Sr5Mo2N7 (P-1)
functional: r2SCAN+SOC
remark: The undoped crystal's own electrons and holes change the coefficient by 10 μV/K or more up to 10¹⁸ per cm³ at 900 K, and the second set's often at heavier doping and lower temperature too. Those values hang on the gap, and on giving electrons and holes the same relaxation time. r2SCAN usually makes a gap too narrow. HSE06 gives these bands a gap of 2.09 eV; The holes are so heavy that they may hop rather than move in bands, which the calculation assumes
Seebeck coefficient along the most conductive principal axis at 900 K without doping: -660 μV K⁻¹
Seebeck coefficient S of the undoped material at 900 K along the axis of second-highest conductivity: -689 μV K⁻¹
zero-doping Seebeck coefficient at 900 K in the third most conductive principal direction: -799 μV K⁻¹

YTiGe (P4/nmm)
functional: r²SCAN
4d orbital population per Y atom (occupied states): 2.1
mean energy of the filled yttrium 4d states measured from the Fermi level: -1.78 eV
3d orbital population per Ti atom (occupied states): 2.9
mean energy of the filled titanium 3d states measured from the Fermi level: -1.33 eV
4s orbital population per Ge atom (occupied states): 1.4
mean energy of the filled germanium 4s states measured from the Fermi level: -8.60 eV

CuAu-type NbIr, uniaxially strained by +1% along [001]
functional: MN12-L
calculated band gap: 0.00 eV
experiment: unstrained NbIr (phase not stated): band gap 0 eV (a metal, no gap)

La4PdSi3 (Pmm2)
functional: r²SCAN
3p orbital population per Si atom (occupied states): 2.8
mean energy of the filled silicon 3p states measured from the Fermi level: -2.43 eV

Gd3MnB7 (Cmcm)
functional: r²SCAN
B_0: 154 GPa

RbTlRuBr6 (P312)
functional: r2SCAN+rVV10
convex hull distance ΔE_hull: 92 meV per atom
cohesion energy: 2.92 eV per atom
mass per unit volume: 4.65 g/cc
formation energy with SOC: -0.819 eV per atom

a-Si0.44B0.37P0.19Ox
functional: r2SCAN+rVV10
remark: a learned potential made the glass
harmonic specific heat at 100 K: 0.287 J g⁻¹ K⁻¹
harmonic specific heat at 150 K: 0.434 J g⁻¹ K⁻¹
harmonic specific heat at 200 K: 0.562 J g⁻¹ K⁻¹
harmonic specific heat at 250 K: 0.673 J g⁻¹ K⁻¹
harmonic specific heat at room temperature: 0.769 J g⁻¹ K⁻¹
harmonic specific heat at 400 K: 0.922 J g⁻¹ K⁻¹

ordered Si2.5Ge1.5C (R3m), pressure: 6 GPa
functional: LDA
volume: 15.1 Å³ per atom

C4H20MnN4Te2 (C2/c)
functional: r2SCAN+rVV10
elastic modulus c44: 10.3 GPa
elastic modulus c55: 5.6 GPa
elastic modulus c66: 2.8 GPa
elastic modulus c15: 5.6 GPa
elastic modulus c25: -2.2 GPa
elastic modulus c35: -4.8 GPa

LuAs2O4Cl (P4/mmm)
functional: PBEsol
lowest optical phonon frequency at Γ (imaginary shown as negative): -164.0 1/cm

Li3MnO4 (Pmn21)
functional: r2SCAN+U
valence-band effective DOS at room temperature: 4e+20 cm⁻³
splitting between the top valence band and the next same-spin band: 0.00 eV
magnitude of the VBM offset between spin channels: 1.24 eV

a-Ge–Te–S (15 at.% Ge, 50 at.% Te and 35 at.% S)
functional: r2SCAN+rVV10
remark: a learned potential made the glass; the alloy has partly unmixed
static relative permittivity: 18.5

NiZn2Al6 (P-62m)
functional: r²SCAN
mean Bader charge on nickel atoms: -3.70 e
mean Bader charge on zinc atoms: -1.66 e
mean Bader charge on aluminum atoms: 1.17 e

MnInAlS4 (I-4)
functional: r²SCAN
remark: without LO-TO splitting
ω_max(Γ): 430 1/cm

YPdZnSi2 (I-4m2)
functional: r²SCAN
plasma energy ħω_p: 4.49 eV
root mean square (RMS) electron velocity on the Fermi surface: 8.24 ×10⁵ m/s
product of electrical resistivity ρ and carrier mean free path λ: 20.4 ×10⁻¹⁶ Ω m²
minimum plasma frequency: 4.13 eV
ω_p,max: 4.67 eV
resistivity–mean free path product along the best axis: 20.1 ×10⁻¹⁶ Ω m²

RuIn3 (P42/mnm), (100) slab, 17.5 Å thick
functional: MACE-MPA-0+D3(BJ) (machine-learned potential)
surface energy: 1.56 J m⁻²

Zr2TaVGe2 (Immm)
functional: optB88-vdW
density of states within about 0.2 eV of the Fermi energy: 0.545 states/eV per atom

CuZn2GaSe4 (I-4), (102) slab
functional: r²SCAN
surface energy: 0.44 J m⁻²

MgZn2Rh3O8 (R-3m)
functional: r²SCAN
unsigned quadrupole coupling constant (QCC) of Zn: 5.95 MHz
highest-frequency Zn NQR line: 1.78 MHz
zz component of the Rh electric-field-gradient tensor in its principal axis system: -3.77 ×10²¹ V/m²
rhodium electric field gradient (EFG) asymmetry parameter: 1

Gd3(BO3)S3 (P-1), (011) slab, top layer S, then O
functional: r²SCAN
direction-averaged surface stress (tensile positive): 1.3 N/m

P63/mmc C(0001) on I41/amd TiO2(101), fit 2
functional: r2SCAN+rVV10 with HSE06 band edges
remark: this method failed a lab check: a barrier's change between two metals on one substrate
E_c − E_F at the interface: 0.284 eV
E_F − E_v at the interface: 3.31 eV

Sr2ZrSe4 (Pbam)
functional: r2SCAN+rVV10 shifted to the HSE06 gap
calculated absorption onset relative to the band gap: 0.44 eV
lowest photon energy with direct absorption coefficient α_dir ≥ 10 μm⁻¹: 2.83 eV
direct absorption coefficient at 589 nm: 1.3 per μm
η_max of an ideal 0.5 μm thick solar cell (direct transitions only): 17.0 %

NaCl-type NdSb
functional: r2SCAN+rVV10
E_f: -1.45 eV per atom
experiment: formation enthalpy -58.8 kcal/mol (NaCl type)

CrMn2AlC (P4/mmm)
functional: r²SCAN
real part of the dielectric function at 633 nm: 3.3
imaginary dielectric function ε_2(633 nm): 17